r²SCAN predicts that the (100) surface of Mg5HfAu6 in C2/m (20.9 Å film) has a calculated band-gap energy of 0.0 eV.

DD-RSH-CAM gives Ru substituting for C (Ru$_{C}$) in 4H-carborundum (site at 0 0 0.19, multiplicity 2, Wyckoff letter a) a (-1/-2) CTL above the VBM of 3.10 eV and a (-1/-2) CTL below the CBM of 0.26 eV.

r2SCAN+rVV10 gives LiInP2Se6 in C2 a mean net atomic charge of Li from Bader analysis of 0.89 e, a mean net atomic charge of In from Bader analysis of 1.20 e, a mean net atomic charge of P from Bader analysis of 0.42 e and a mean net atomic charge of Se from Bader analysis of -0.49 e.

PET-OMat-S (machine-learned potential) gives monoclinic wolframite-type cupric tungstate in #13 ((010)-plane biaxial strain: +1%) (remark: not the ground state) a lowest zone-centre optic mode frequency (negative when imaginary) of 86.91 cm^-1.

r²SCAN gives Cs$_3$B$_6$H$_{12}$Se$_4$Br in #186 a Bader volume averaged over Cs sites of 38.7 Å^3, a Bader volume averaged over B sites of 4.3 Å^3, a Bader volume averaged over H sites of 11.2 Å^3, a Bader volume averaged over Se sites of 29.4 Å^3 and a Bader volume averaged over Br sites of 45.4 Å^3.

r²SCAN predicts that iron silver fluoride (FeAg$_3$F$_7$) in #65 ([100]–[001] shear strain: +5.4%) has a calculated band-gap energy of 0.0 eV.

HSE predicts that the lithium lanthanum selenide LiLaSe2 in R-3m, rhombohedral has a calculated minimum direct band gap of 3.271 eV.

r2SCAN with HSE06 band edges gives interstitial Ti (Ti$_{i}$) in tetragonal perovskite lead(II) titanate an unpaired-spin count for q = +4 of 0.00, an unpaired-spin count for q = +3 of 1, an unpaired-spin count for q = +2 of 0.00, an unpaired-spin count for q = +1 of 3 and an unpaired-spin count for q = 0 of 0.00.

mBEEF gives potassium lithium fluoride (KLi$_2$F$_3$) in #71 (remark: doubtful) a hole effective mass (harmonic mean over directions) of 2.573 mₑ.

r²SCAN gives intermetallic Pd$_{14}$AuAl in #38 a net magnetization of 0.17 T and a spin polarization ratio at the Fermi level of -61 %.

r²SCAN predicts that barium palladium titanium oxide (Ba$_4$PdTi$_2$O$_{10}$) in #64 has a one-dimensional rms displacement of Ba atoms at 0 K of 0.038 angstrom, a one-dimensional rms displacement of Pd atoms at 0 K of 0.031 angstrom, a one-dimensional rms displacement of Ti atoms at 0 K of 0.038 angstrom and a one-dimensional rms displacement of O atoms at 0 K of 0.061 angstrom.

r2SCAN+rVV10 predicts that TiAl(101)/Pt-terminated PtCoO$_2$(0001) (delafossite type) (remark: this method failed its lab check) has a work of separation W$_{sep}$ of 6.79 J/m2, a work of adhesion W$_{ad}$ (at most 2γ_metal) of 4.09 J/m2 and an equilibrium contact angle of 0 degrees.

r²SCAN predicts that calcium molybdenum oxide (CaMo$_2$O$_7$) in #4 has a hull distance of 98 meV per atom, a cohesive energy E$_c$ of 5.71 eV per atom and a theoretical density of 3.08 g cm⁻³.

r2SCAN+SOC gives intermetallic TaNbFe in #107 an orbital moment per Ta atom (M ∥ c) of -0.034 Bohr magnetons, an orbital moment per Fe atom (M ∥ c) of 0.057 Bohr magnetons, an orbital moment of Ta for a-axis magnetisation of -0.022 Bohr magnetons and an orbital moment of Fe for a-axis magnetisation of 0.061 Bohr magnetons.

r²SCAN predicts that the calcium molybdenum oxide(100) surface in #141 (outermost layer O, subsurface CaMoO$_2$) has an energy of occupied surface states above the valence band maximum of 0.27 eV and a mean in-plane tensile surface stress of 0.8 N/m.

r²SCAN predicts that intermetallic MgPd$_2$Sn$_2$ in #59 has a single-crystal elastic constant C11 of 163 GPa, a single-crystal elastic constant C12 of 62.9 GPa, a single-crystal elastic constant C13 of 88.9 GPa, a single-crystal elastic constant C22 of 151 GPa, a single-crystal elastic constant C23 of 66.7 GPa and a single-crystal elastic constant C33 of 142 GPa.